Computed values

formula & space group & system & method & remark & result \\
\hline
non-crystalline B27.5K7.5Si6.7O58.3 & - & - & r²SCAN+rVV10 & a learned potential made the glass & vibrational entropy (300 K) 1.85 k_B per atom; zero-point energy 115 meV atom⁻¹ \\
Mg4W2O9 & No. 15 & - & harmonic phonons in HSE06 (with PBEsol+U's Born charges) & - & vibrational entropy at 298 K (HSE06) 252 J/(mol K); HSE06 harmonic constant-volume heat capacity C_V at 298 K 278 J/(mol K); upper edge divided by lower edge of the lowest-frequency gap in the HSE06 phonon spectrum (set to 1 without a gap) 1.01; ω_max(Γ) (HSE06, no LO-TO splitting) 847 1/cm; wavenumber of the largest imaginary mode at the HSE06 level (written as negative, 0 if absent) 0 1/cm; lowest HSE06 optical phonon frequency at Γ (negative if imaginary) 71 1/cm \\
NbAuZn4 & No. 191 & - & r2SCAN & - & hull distance 88 meV atom⁻¹; crystal binding energy relative to isolated atoms 2.75 eV per atom; total density of states (TDOS) at E_F 0.35 per eV per atom; bare Sommerfeld coefficient 4.98 mJ/(mol K²); ρ_calc 10.02 g/cc; formation energy per atom including spin-orbit coupling -0.132 eV per atom \\
LaRh6GeSb3 & No. 187 & - & r2SCAN & - & hull distance 13 meV atom⁻¹; crystal binding energy relative to isolated atoms 5.05 eV per atom; total density of states (TDOS) at E_F 0.55 per eV per atom; bare Sommerfeld coefficient 14.3 mJ/(mol K²); ρ_calc 10.17 g/cc; formation energy per atom including spin-orbit coupling -0.674 eV per atom \\
Sc2PdCu2 & I4/mmm & - & r²SCAN, harmonic & - & first phonon band gap edge ratio from r2SCAN (upper/lower, 1 when there is no gap) 1; r2SCAN ZPE 28.1 meV atom⁻¹; DFT (r2SCAN) vibrational entropy at T = 298 K 179.5 J/(mol K) \\
CoNi4 & I4/m & +3% shear strain between [110] and [001] & PBEsol+DMFT & - & Sommerfeld coefficient γ 129.30 mJ/(mol K²) \\
Pb2ZnCoO6 & No. 146 & - & r²SCAN+U & - & hull distance 58 meV atom⁻¹; total density of states (TDOS) at E_F 0.03 per eV per atom; bare Sommerfeld coefficient 0.8 mJ/(mol K²); ρ_calc 8.64 g/cc; formation energy per atom including spin-orbit coupling -1.184 eV per atom \\
Rb2LiZnF6 & No. 166 & - & r2SCAN & - & hull distance 7 meV atom⁻¹; crystal binding energy relative to isolated atoms 3.65 eV per atom; total density of states (TDOS) at E_F 0.74 per eV per atom; bare Sommerfeld coefficient 17.5 mJ/(mol K²); ρ_calc 4.21 g/cc \\
Ba8IrPt2 & No. 12 & - & r2SCAN & - & hull distance 54 meV atom⁻¹; crystal binding energy relative to isolated atoms 3.60 eV per atom; total density of states (TDOS) at E_F 0.66 per eV per atom; bare Sommerfeld coefficient 17.1 mJ/(mol K²); ρ_calc 5.39 g/cc; formation energy per atom including spin-orbit coupling -0.398 eV per atom \\
Sc2ZrAu4Zn2 & No. 38 & - & r2SCAN & - & hull distance 54 meV atom⁻¹; crystal binding energy relative to isolated atoms 4.03 eV per atom; total density of states (TDOS) at E_F 0.60 per eV per atom; bare Sommerfeld coefficient 12.78 mJ/(mol K²); ρ_calc 11.03 g/cc; formation energy per atom including spin-orbit coupling -0.690 eV per atom \\
YScSe3 & No. 146 & - & r²SCAN+rVV10 & - & S_vib at 50 K 19.5 J/(mol K); S_vib at 100 K 63.5 J/(mol K); S_vib at 200 K 133.0 J/(mol K); S_vib at 298 K 179.0 J/(mol K); S_vib at 600 K 264.0 J/(mol K); S_vib at 1000 K 327.0 J/(mol K) \\
TiNi4Ir & No. 12 & - & r2SCAN & - & hull distance 83 meV atom⁻¹; crystal binding energy relative to isolated atoms 5.38 eV per atom; total density of states (TDOS) at E_F 0.82 per eV per atom; bare Sommerfeld coefficient 11.58 mJ/(mol K²); ρ_calc 11.15 g/cc; formation energy per atom including spin-orbit coupling -0.313 eV per atom \\
spinel MgTi2O4 & - & +2.4% uniaxial strain along [111], other dimensions held & PBEsol+DMFT & - & Sommerfeld coefficient γ 27.496 mJ/(mol K²) \\
Mn3InSb5 & P6/mmm & - & r2SCAN & - & hull distance 208 meV atom⁻¹; crystal binding energy relative to isolated atoms 2.76 eV per atom; total density of states (TDOS) at E_F 0.47 per eV per atom; bare Sommerfeld coefficient 9.99 mJ/(mol K²); ρ_calc 6.70 g/cc; formation energy per atom including spin-orbit coupling -0.002 eV per atom \\
Sc2CoCu & No. 225 & - & a learned potential, quasi-harmonic to first order, at constant pressure, without any electrons' part, on a structure that the potential relaxed and DFT didn't & - & molar heat capacity C_p at room temperature using a machine-learning force field 95.2 J/(mol K) \\
Sr2Pt3Ga4Ge & No. 115 & - & r2SCAN & - & hull distance 38 meV atom⁻¹; crystal binding energy relative to isolated atoms 4.39 eV per atom; total density of states (TDOS) at E_F 0.47 per eV per atom; bare Sommerfeld coefficient 11.2 mJ/(mol K²); ρ_calc 9.20 g/cc; formation energy per atom including spin-orbit coupling -0.788 eV per atom \\